First-principles data

hexagonal VTe2 [P-6m2] was studied in r²SCAN+rVV10, where its nearest-neighbour V–Te distance equals 2.71 Å.

orthorhombic Li3Sn2Cl7 [Cmc2_1] was studied in r2SCAN, where its nearest-neighbour Li–Cl distance equals 2.29 Å and its nearest-neighbour Sn–Cl distance equals 2.64 Å.

Within r2SCAN, monoclinic NiPt6Cu5 [P2/m] is found to have a nearest-neighbour Ni–Pt distance of 2.61 Å and a nearest-neighbour Pt–Cu distance of 2.61 Å.

Within r²SCAN+rVV10, monoclinic KTlS [P2_1/m] is found to have a nearest-neighbour Tl–S distance of 2.78 Å and a nearest-neighbour K–S distance of 3.13 Å.

Within r2SCAN, orthorhombic Sc5Si2Se2 [Cmce] is found to have a nearest-neighbour spacing d(Si–Si) of 2.55 Å, a nearest-neighbour Sc–Si distance of 2.75 Å and a nearest-neighbour Sc–Se distance of 2.79 Å.

Within r2SCAN, tetragonal Ca2YMg [P4mm] is found to have a nearest-neighbour Y–Mg distance of 3.29 Å, a nearest-neighbour Ca–Mg distance of 3.42 Å and a nearest-neighbour Ca–Y distance of 3.77 Å.

monoclinic TiMo8 [C2/m] was studied in r2SCAN, where its nearest-neighbour spacing d(Mo–Mo) equals 2.71 Å and its nearest-neighbour Ti–Mo distance equals 2.73 Å.

Ba4YRe2O12 [R-3m] was studied in r2SCAN, where its nearest-neighbour Re–O distance equals 1.83 Å, its nearest-neighbour Y–O distance equals 2.22 Å and its nearest-neighbour Ba–O distance equals 2.81 Å.

HfNI [Pmmn] was studied in r²SCAN+rVV10, where its nearest-neighbour Hf–N distance equals 2.13 Å and its nearest-neighbour Hf–I distance equals 2.94 Å.

triclinic GdPSe2S2 [P-1] was studied in r²SCAN+rVV10, where its nearest-neighbour P–S distance equals 2.06 Å, its nearest-neighbour P–Se distance equals 2.15 Å and its nearest-neighbour Gd–S distance equals 2.83 Å.

Within r²SCAN+U, Ba2LuUO6 [Fm-3m] is found to have a nearest-neighbour U–O distance of 2.15 Å, a nearest-neighbour Lu–O distance of 2.19 Å and a nearest-neighbour Ba–O distance of 3.07 Å.

Within r²SCAN+rVV10, monoclinic C13H14FNO7S [P2_1] is found to have a nearest-neighbour O–S distance of 1.46 Å.

Within r²SCAN+rVV10, HfI2Br2 [P2/c] is found to have a nearest-neighbour Hf–Br distance of 2.47 Å and a nearest-neighbour Hf–I distance of 2.85 Å.

monoclinic Ba4Y2Cu5O14 [Cm] was studied in r2SCAN, where its nearest-neighbour Cu–O distance equals 1.78 Å, its nearest-neighbour Y–O distance equals 2.30 Å and its nearest-neighbour Ba–O distance equals 2.70 Å.

Within r2SCAN, orthorhombic MoRh5Pt6 [Immm] is found to have a nearest-neighbour Rh–Pt distance of 2.68 Å, a nearest-neighbour Mo–Rh distance of 2.69 Å, a nearest-neighbour spacing d(Rh–Rh) of 2.69 Å and a nearest-neighbour spacing d(Pt–Pt) of 2.73 Å.

Within r2SCAN, cubic CaAg [Pm-3m] is found to have a nearest-neighbour Ca–Ag distance of 3.19 Å.